First-principles data

SnGa<sub>2</sub>Pd<sub>2</sub>Sc (No. 164) | r2SCAN meta-GGA | reflectance trough wavelength: 390 nm | minimum reflectance of the dip: 41 %
a-As<sub>13</sub>Ge<sub>32</sub>Se<sub>55</sub> | r2SCAN+rVV10 (remark: a learned potential made the glass; this method failed its lab check; its conductivities tend to be low) | κ<sub>AF</sub> at 300 K: 0.162 W/(m·K) | thermal diffusivity coefficient at 300 K: 0.117 mm²/s
hexagonal Sc<sub>5</sub>Si<sub>3</sub> (10-10) on top of cubic BaSnO<sub>3</sub> (110) | r2SCAN+rVV10 | shortest interfacial contact distance: 1.98 Å | interfacial dipole shift: -1.36 eV
W2Co21B6 (Fm-3m) | r2SCAN meta-GGA | maximum phonon frequency: 594 cm-1 | DOS-weighted average phonon frequency ω<sub>av</sub>: 289 cm-1 | Debye temperature from the mean phonon frequency: 554 K | largest gap in the phonon spectrum: 154 cm-1 | vibrational energy at 0 K: 53.8 meV per atom | specific heat at constant volume at 298 K: 0.362 kJ/(kg K)
AlCu<sub>2</sub>BSe<sub>4</sub> (No. 82) | r2SCAN meta-GGA | root-mean-square displacement of Cu along one axis at 0 K: 0.051 Å | root-mean-square displacement of Al along one axis at 0 K: 0.051 Å | root-mean-square displacement of B along one axis at 0 K: 0.060 Å | root-mean-square displacement of Se along one axis at 0 K: 0.040 Å
Na<sub>2</sub>LiN<sub>3</sub>H<sub>6</sub> (No. 84), substitutional vanadium on the Li site | r2SCAN with HSE06 band edges (remark: further charges may be stable) | ZPL for capture of a valence-band hole (initial charge state +1): 2.65 eV | lattice reorganization energy λ (h⁺ capture, initial q = +1): 1.39 eV | average vibrational quantum for hole capture by a center of charge +1: 55 meV | lower limit of the Huang-Rhys parameter for hole capture at q = +1: 25.3 | classical nonradiative hole-trapping barrier (defect charge +1 before capture): 0.29 eV | photoluminescence peak energy for radiative recombination of a valence-band hole with the defect in charge state +1: 1.27 eV
Te dopant on the interfacial P site of the TiN(001)/InP(001) contact, areal density 1.43 × 10¹⁴ cm⁻² | r2SCAN meta-GGA (remark: a lone dopant may differ; an idealized interface; this method failed its lab check on Si and Ge) | energy for P-site substitution in the InP interior with respect to the main interfacial site: 1.33 eV | energy at the P site in the seventh atomic layer of InP relative to the main interface site: 1.14 eV | relative energy ΔE at the substitutional P site in the third atomic layer of InP (main interface site taken as zero): 0.79 eV | energy of the P-site substitutional defect in the first atomic layer on the InP side, relative to the primary interface site: 0.00 eV
orthorhombic palladium disulfide | r2SCAN+rVV10 shifted to the HSE06 gap | calculated offset of the absorption onset above the band gap: 0.98 eV | direct absorption onset at α = 10 μm⁻¹: 2.03 eV | direct absorption coefficient at 589 nm: 12 per μm | ideal PCE at 0.5 μm absorber thickness (direct transitions only): 9.4 %
Au<sub>4</sub>MgSc<sub>2</sub>Sr (No. 166) | r2SCAN meta-GGA | Drude plasma frequency: 3.29 eV | root-mean-square Fermi velocity: 3.90 ×10⁵ m/s | ρ<sub>0λ</sub> product: 18.7 ×10⁻¹⁶ Ω m² | ħω_p,min: 3.15 eV | plasma frequency along the direction where it is highest: 3.35 eV | resistivity scaling figure of merit ρλ for the best axis: 17.6 ×10⁻¹⁶ Ω m²
GdSeF (No. 129) | r2SCAN shifted to the HSE06 gap | calculated offset of the absorption onset above the band gap: 0.42 eV | direct absorption onset at α = 10 μm⁻¹: 2.86 eV | direct absorption coefficient at 589 nm: 0.48 per μm | ideal PCE at 0.5 μm absorber thickness (direct transitions only): 16.0 %
Co<sub>2</sub>ScP<sub>2</sub> (No. 129) | r2SCAN + spin-orbit coupling | MAE density: -0.23 MJ/m³ | MAE: -0.093 meV per magnetic atom | μ₀M_spin: 0.10 T
Hf<sub>4</sub>CS<sub>5</sub> (No. 12) | r2SCAN meta-GGA | principal EFG component V<sub>zz</sub> at the C site: -0.52 ×10²¹ V/m² | η of the EFG at C: 0.21